DFT results

Compound	Space group	Case	Method	Remark	Surface energy [J/m^2]
Cs2HfO3	Pnma, no. 62	(101) face	r2SCAN+rVV10	-	0.26
KLaNb2O6	I-42m, no. 121	(100) face, film 11.3 angstroms in thickness	r2SCAN	-	1.33
Cd2ZnSe3	Imm2, no. 44	(132) face	r2SCAN+rVV10	-	0.49
MgHfZn	P4/nmm, no. 129	(100) face, film 8.0 angstroms in thickness	rev-vdW-DF2	doubtful: it includes the strain energy of another functional's geometry	1.45
AgCd2AlSe4	I-42m, no. 121	(001) face	r2SCAN	-	0.43
L12 Cu3Al	-	(111) face	r2SCAN	-	1.47
MnAl	P4/mmm, no. 123	(101) face, film 12.8 angstroms in thickness	PET-OMat-S (machine-learned potential)	-	1.67
VP4	C2/c, no. 15	(001) face, film 10.8 angstroms in thickness	r2SCAN+rVV10	doubtful: it includes the strain energy of another functional's geometry	1.19
K2Dy4Cu4S9	C2/m, no. 12	(101) face	r2SCAN	-	0.60
BaZnAsF	P4/nmm	(100) surface	r2SCAN	-	0.64
ZrCoSi	Pnma, no. 62	(100) face, film 9.6 angstroms in thickness	vdW-DF-cx	doubtful: it includes the strain energy of another functional's geometry	2.81
Th2Pd	I4/mcm	(321) surface	r2SCAN	-	1.33
Li2YO6I	R-3, no. 148	(11-20) face, film 5.1 angstroms in thickness	HISS	doubtful: it includes the strain energy of another functional's geometry	1.43
RhPdAuIn2	Amm2, no. 38	(001) face	r2SCAN+rVV10	-	1.20
ZrAu	P4/mmm	(101) surface	r2SCAN+rVV10	-	1.80
Zn2GeS4	I-42m	(100) surface	r2SCAN	-	0.45
Nb2Ni	I4/mcm, no. 140	(100) face, film 12.3 angstroms in thickness	PBEsol	-	2.76
La3Al5O12	Ia-3d	(100) surface	r2SCAN	-	1.39
Ti3AuAl2	Cmmm, no. 65	(010) face, film 5.9 angstroms in thickness	PBEsol	-	1.97
CsTaW2N6	I41/amd	(103) surface	r2SCAN	may be polar	1.48
La2NiO4	Cmce	(110) surface, ending in half a plane of Ni over La	r2SCAN+U	-	1.17
LiCuSb2Te4	R3m, no. 160	(0001) face	r2SCAN	-	0.18
ZnSnSbP	I2_12_12_1, no. 24	(103) face	r2SCAN+rVV10	-	0.67
ScSnO2	R-3m, no. 166	(10-11) face, top layer half a plane of Sn, then O	r2SCAN	-	1.02